Task: estimate the PBEsol result for Mn2GeSe4 in Cmmm (remark: not the ground state).
Answer: total magnetic moment 0.00 μB/formula unit

Q: What does PBEsol give for K2PdS2 in Immm?
A: The total magnetic moment is 0.00 μB/formula unit.